UPt5 (F-43m)
functional: r2SCAN
density of states at the Fermi level with spin-orbit coupling: 0.76 per eV per atom

enargite Cu<sub>3</sub>AsS<sub>4</sub>, Mo on the As site (Mo<sub>As</sub>), defect formation energy minimized over growth conditions
functional: r2SCAN with HSE06 band edges
remark: further charges may be stable
formation energy (charge +1, Fermi level at VBM): 0.10 eV

(011)-oriented Ru<sub>6</sub>AlSi<sub>5</sub> surface (#71), outermost layer a half layer of Al, subsurface Ru
functional: r2SCAN
γ<sub>surf</sub>: 2.5 J m-2

PdPtAu (#12)
functional: r2SCAN
reflectance (λ = 450 nm): 62 %
reflectance (λ = 550 nm): 68 %
reflectance (λ = 633 nm): 72 %
reflectance (λ = 650 nm): 72 %

AgGaI<sub>4</sub> (#82)
functional: r2SCAN+rVV10
electron eff. mass (ab plane): 0.94 mₑ
electron effective mass along [001]: 2.9 mₑ

CaMgAu (#129)
functional: r2SCAN
C11: 69.8 GPa
C12: 40.5 GPa
C13: 41.2 GPa
C33: 80.2 GPa
C44: 25.1 GPa
C66: 26.7 GPa

(010)-oriented Ba<sub>2</sub>Se<sub>3</sub> surface (#2), thickness t = 14.7 Å
functional: HISS
surface electron affinity χ: 1.5 eV

pyrochlore scandium pyrosilicate, Ce on the Sc site (Ce<sub>Sc</sub>)
functional: r2SCAN with HSE06 band edges
0–0 transition energy for hole capture starting from charge state 0: 3.30 eV
mean energy of the phonons coupled to hole capture by a centre of charge 0: 83 meV
PL peak position for radiative hole capture by the 0 charge state: 2.36 eV

Ga<sub>2</sub>TeSe<sub>4</sub> (#87), +2% [001] uniaxial strain
functional: HSE06
average electron effective mass: 0.24 mₑ

TaNb<sub>6</sub>Ni<sub>6</sub> (#166)
functional: r2SCAN
avg. Bader charge (Ta): 0.46 e
avg. Bader charge (Nb): 0.66 e
avg. Bader charge (Ni): -0.74 e

LaCuOS (lanthanum copper oxysulfide) (#129), S monovacancy (V<sub>S</sub>), defect formation energy minimized over growth conditions
functional: r2SCAN with HSE06 band edges
remark: further charges may be stable
formation energy with the Fermi level at midgap: 2.22 eV

VNb<sub>7</sub> (#123)
functional: GFN1-xTB (tight binding)
lowest optical phonon frequency at Γ (imaginary shown as negative): 76.25 cm^-1

Sc<sub>6</sub>IrAs<sub>2</sub> (#189)
functional: r2SCAN
remark: metallic, and in good metals electrons carry most of the heat
bulk-to-shear modulus ratio: 2.07
P-wave velocity V<sub>P</sub>: 5.22 km/s
shear-wave speed c<sub>s</sub>: 2.83 km/s
average sound speed v<sub>avg</sub>: 3.16 km/s
T<sub>D</sub>: 345 K
minimum lattice thermal conductivity: 0.81 W/(m K)

YZrNi2Al (Imm2)
functional: LDA
remark: doubtful: it includes the strain energy of another functional's geometry
heat of formation: -0.5 eV per atom

film of MgWO<sub>4</sub> (010) [P2/c] on InSe (0001) [P-6m2]
functional: r2SCAN+rVV10
work of separation per unit area: 0.28 J m-2
minimum distance across the interface d<sub>min</sub>: 3.18 angstrom
interface dipole potential: -0.03 eV

Al<sub>2</sub>Ge<sub>2</sub>O<sub>7</sub> (11-1) [C2/c]/CsGeI<sub>3</sub> (11-20) [R3m] heterojunction, fit 2
functional: r2SCAN+rVV10 with HSE06 band edges
barrier height for holes going from Al<sub>2</sub>Ge<sub>2</sub>O<sub>7</sub> to CsGeI<sub>3</sub>: -3.68 eV
barrier height for electrons going from CsGeI<sub>3</sub> to Al<sub>2</sub>Ge<sub>2</sub>O<sub>7</sub>: 0.905 eV

LaCuOTe (lanthanum copper oxytelluride) (#129)
functional: r2SCAN
electronic dielectric permittivity ε<sub>el</sub> (r2SCAN meta-GGA): 8.00

(100)-oriented InTaF<sub>6</sub> surface (#225), outermost layer F, subsurface InTaF<sub>4</sub>
functional: r2SCAN
γ<sub>surf</sub>: 0.0 J m-2

Sb2O5 (Cmcm)
functional: r2SCAN shifted to the HSE06 gap
calculated absorption onset relative to the band gap: 1.30 eV
direct absorption edge (α = 10 μm⁻¹): 4.45 eV
linear absorption coefficient (direct transitions, 589 nm): 0.00 per μm
ideal solar cell efficiency for a 0.5 μm thick absorber with direct absorption only: 9.8 %

Li<sub>3</sub>Ag<sub>2</sub>Cu (#38), -3% biaxial strain parallel to (001), zero out-of-plane strain
functional: HSE06
N(E) within ~0.2 eV of E<sub>F</sub>: 0.264 states/eV per atom

Ba2PO3N (Pnma)
functional: r2SCAN
upper limit of the phonon spectrum: 1110 cm^-1
maximum longitudinal phonon frequency at the Gamma point: 1110 cm^-1
phonon band center: 375 cm^-1
equivalent Debye temperature for the first phonon frequency moment: 719 K
width of the widest forbidden frequency range between phonon bands: 294 cm^-1
ZPE: 69.7 meV atom⁻¹

CoSi<sub>2</sub>(110) contact to Si(110) with gallium substituted for silicon at the interface, 1.59 × 10¹⁴ atoms per square centimeter
functional: r2SCAN
remark: the contact is strongly strained; an idealized interface; this method failed its lab check
total energy with the impurity replacing Si in the interior of Si minus that with it at the main interface site: 0.68 eV
relative energy when substituting for Si in the 5th Si atomic layer (main interface site = 0): 0.57 eV
energy change on moving the impurity from the main interface site to a substitutional site in the third atomic layer of Si: 0.39 eV
solute energy relative to the main interface site (Si site, second atomic layer on the Si side): 0.19 eV
energy difference ΔE for Si-site substitution in the first Si atomic layer, measured from the main interface site: 0.00 eV
energy at the Si site in bulk CoSi<sub>2</sub> relative to the main interface site: 0.61 eV

KNi<sub>2</sub>O<sub>4</sub> (#11), u: 13.0, double counting: following, kelvin: 600
functional: PBEsol+DMFT at 600 K with U = 13 eV, paramagnetic
charge gap of the paramagnetic DMFT solution: 0.0 eV
DMFT mass enhancement: 3.40
Sommerfeld coefficient γ per formula unit from DMFT: 39.7 mJ/(mol K²)
largest persistent on-site moment along one axis in the paramagnetic DMFT solution: 1.00 μ_B
largest instantaneous local magnetic moment along one axis from DMFT: 1.43 μ_B

CsUIrO<sub>6</sub> (#74)
functional: r2SCAN
Néel point: 154 K
mean-field ordering temperature: 384 K
Weiss temperature: -133 K
spin wave (SW) bandwidth W<sub>SW</sub>: 270 meV
maximum magnon propagation speed: 140 km/s
minimum magnon velocity v<sub>min</sub>: 29 km/s

PdAu<sub>4</sub>Sn (#12)
functional: r2SCAN
remark: metallic, and in good metals electrons carry most of the heat
bulk-to-shear modulus ratio: 7.10
P-wave velocity V<sub>P</sub>: 3.20 km/s
shear-wave speed c<sub>s</sub>: 1.10 km/s
average sound speed v<sub>avg</sub>: 1.25 km/s
T<sub>D</sub>: 143 K
minimum lattice thermal conductivity: 0.44 W/(m K)

Zn<sub>2</sub>(O<sub>2</sub>)(SeO<sub>4</sub>)<sub>2</sub> (#14)
functional: r2SCAN
electron DOS effective mass: 16 mₑ
300 K effective density of conduction-band states N<sub>C</sub>: 1.6e+21 per cm³
separation between the lowest conduction band and the next one of the same spin: 0.00 eV
spin splitting between the conduction band edges: 0.32 eV
m<sub>h</sub>* (DOS): 21 mₑ
N<sub>v</sub> at 300 K: 2.5e+21 per cm³

Mg2Cd2TeSe3 (C2)
functional: DD-r2SCANH with spin-orbit coupling
calculated energy band gap: 2.9 eV

K4OsO6 (R-3c)
functional: r2SCAN
electron eff. mass (ab plane): 7.0 mₑ
electron effective mass along [001]: 10 mₑ

SrIr2Sb2 (C2/m)
functional: r2SCAN
L*: 73
a* value: -4
CIE b*: 4
CIELAB chroma: 5

Lu/In<sub>2</sub>AsP (001) contact
functional: r2SCAN
energy per unit interface area: -2.71 J m-2

Ba<sub>2</sub>PdAuIn<sub>4</sub> (#38)
functional: r2SCAN
C44: 16.6 GPa
C55: 14.2 GPa
C66: 37.6 GPa

Pt<sub>2</sub>TeS<sub>6</sub> (#162)
functional: r2SCAN+rVV10
reflectance (λ = 450 nm): 48 %
reflectance (λ = 550 nm): 45 %
reflectance (λ = 633 nm): 44 %
reflectance (λ = 650 nm): 43 %